Eu2Be2AsP (P-6m2)
functional: DFT-r2SCAN
ρ: 6.36 g/cm³
energy relative to competing phases: 52 meV atom⁻¹
atomization energy per atom: 3.96 eV per atom
Fermi-level density of states: 0.54 per eV per atom

K3YIr2O9 (P63/mmc, hexagonal)
functional: DFT-r2SCAN
cell volume per atom: 14.7 Å^3/atom

CsAu3 (P6/mmm)
functional: DFT-r2SCAN
ρ: 9.19 g/cm³
energy relative to competing phases: 23 meV atom⁻¹
atomization energy per atom: 2.99 eV per atom
Fermi-level density of states: 0.20 per eV per atom

Hf3NbC4 (Pm-3m)
functional: DFT-PBE
Hill-averaged shear modulus GH: 197.0 GPa
VRH-averaged elastic modulus E: 470.3 GPa
maximum zone-centre vibrational frequency of the computational cell: 587.0 cm⁻¹
mixing energy relative to HfC and NbC in the Fm-3m structure: -6.135 meV atom⁻¹
Poisson's ratio νH in the Hill approximation: 0.193
polycrystalline P-wave velocity: 6.714 km s⁻¹